Compound & Symmetry & Theory & Result \\
\hline
VWMoRu & F-43m & PET-OMAD-S (machine-learned potential) & volume of the conventional unit cell 229.8 Å³; number of atoms in the cell 16 \\
CaPt2O4 & P42/mmc & r²SCAN+rVV10 & volume of the conventional unit cell 180.9 Å³; number of formula units Z 2 \\
HgAl2Te4 & C2/m & r²SCAN+rVV10 & volume of the conventional unit cell (14 atoms) 449.4 Å³ \\
CoPd5Se4 & I222 & DFT-r2SCAN & volume of the conventional unit cell (20 atoms) 336.8 Å³ \\
Ir2NiCu & I4/mmm & SCAN & volume of the conventional unit cell (Z = 2) 98.14 Å³; volume per atom 12.27 Å³ \\
Cr2F5 & C2/c & r²SCAN+U & volume of the conventional unit cell 357.6 Å³; number of atoms in the cell 28 \\
SnSi7C8 & P3m1 & MACE-MPA-0 (machine-learned potential) & volume of the conventional unit cell 179.7 Å³; number of formula units Z 1 \\
In2GaAlO6 & P1 & DFT-r2SCAN & volume of the conventional unit cell (10 atoms) 116.5 Å³ \\
Pd3Pt3Ag2 & C2/m & DFT-PBEsol & volume of the conventional unit cell 241.8 Å³; number of atoms in the cell 16 \\
AgAlGeS4 & I-4 & PET-MAD-S 1.6 (machine-learned potential) & volume of the conventional unit cell (Z = 2) 318.3 Å³; volume per atom 22.74 Å³ \\
ordered Sn0.5Ge0.5 & F-43m & GFN1-xTB (tight binding) & volume of the conventional unit cell 226.2 Å³; number of atoms in the cell 8 \\
Fe5GaAl2 & I4/mmm & PET-OMat-S (machine-learned potential) & volume of the conventional unit cell (Z = 2) 188.3 Å³ \\
wurtzite AlN & P63mc & PBE+D3(BJ) & volume of the conventional unit cell 41.53 Å³; number of formula units Z 2 \\
CsAu3Zn4 & P4/mmm & DFT-r2SCAN & volume of the conventional unit cell (Z = 1) 190.9 Å³ \\
delafossite AgInO2 & R-3m & DFT (LDA) & volume of the conventional unit cell (hexagonal axes) 168.8 Å³; number of atoms in the cell 12; volume per atom 14.06 Å³ \\
RbNaCuP & P21/m & DFT-r2SCAN & volume of the conventional unit cell 208.2 Å³; number of formula units Z 2; volume per atom 26.03 Å³ \\
MgPd6Al & P4/mmm & DFT-r2SCAN & volume of the conventional unit cell (8 atoms) 118.7 Å³ \\
AuGe2 & Pnnm & DFT-r2SCAN & volume of the conventional unit cell 119.2 Å³; number of atoms in the cell 6; volume per atom 19.87 Å³ \\
GeHf2O6 & C222 & vdW-DF-C09 & volume of the conventional unit cell 388.2 Å³; number of formula units Z 2 \\
CdAt2 & P42/nmc & r²SCAN+D3(BJ) & volume of the conventional unit cell (6 atoms) 265.0 Å³ \\
NbPdSi & Pnma & DFT-PBE & volume of the conventional unit cell (Z = 4) 183.5 Å³; volume per atom 15.29 Å³ \\
SrSnP & P4/nmm & r²SCAN+rVV10 & volume of the conventional unit cell (Z = 2) 169.7 Å³ \\
MgRhPt3 & Cmcm & DFT-r2SCAN & volume of the conventional unit cell (Z = 4) 298.8 Å³; volume per atom 14.94 Å³ \\
InGaSSe & Pm & rVV10 & volume of the conventional unit cell 211.7 Å³; number of atoms in the cell 8 \\